Q: What does optB86b-vdW give for Fe3In (Pm-3m)?
A: The cell volume is 53.88 Å³ and the number of formula units Z is 1.

Q: What does PET-OMat-S (machine-learned potential) give for Rb4KNaLi2Te4 (I-42m)?
A: The cell volume is 913.6 Å³, the number of formula units Z is 2 and the volume per atom is 38.07 Å³.

Task: estimate the r2SCAN+rVV10 result for alpha-PbO2-type GeO2 (Pbcn).
Answer: cell volume (Z = 4) 110.4 Å³

Task: estimate the PBEsol result for NbAl (C2/m).
Answer: cell volume 65.58 Å³ and number of formula units Z 2